According to r²SCAN, IrY3O6 (R-3) has a unit cell volume (hexagonal axes, 60 atoms) of 809.4 Å³.
At the PBE level, BiCuCs2F6 (P4/mmm) shows a cell volume V of 212.3 Å³, a number of formula units Z of 1 and a volume per atom of 21.23 Å³.